Q: What does r2SCAN-L give for Ba$_{2}$SH$_{2}$ (space group P-3m1, #164)?
A: The unit cell volume is 127.3 Å³ and the number of atoms in the cell is 5.

Q: What does HSE06 hybrid DFT give for GaAl2As3 (space group Cmc21)?
A: The unit cell volume is 550.7 Å³ and the number of formula units Z is 4.

Q: What does GGA-PBEsol give for MoSnO$_{4}$ (space group I4$_{1}$md, #109) (remark: not the ground state)?
A: The cell volume is 281.9 Å³, the number of formula units Z is 4 and the volume per atom is 11.75 Å³.

Task: estimate the GGA-PBE result for Mn$_{2}$LiF$_{6}$ (space group P4$_{2}$/mnm, #136).
Answer: unit cell volume 214.7 Å³ and number of formula units Z 2

Task: estimate the r2SCAN meta-GGA result for spinel CdY2Se4 (space group Fd-3m).
Answer: cell volume V (56 atoms) 1616 Å³

Q: What does r2SCAN+rVV10 give for SnIn$_{2}$ZnSb$_{4}$ (space group I-42m, #121)?
A: The cell volume (Z = 2) is 525.6 Å³.

Q: What does PET-MAD-S 1.6+D3(BJ) (machine-learned potential) give for WMoS4 (space group C2/m)?
A: The cell volume V (24 atoms) is 428.9 Å³.

Task: estimate the r2SCAN+D3(BJ) result for SnHfSeS$_{3}$ (space group C2/m, #12).
Answer: unit cell volume (Z = 4) 570.2 Å³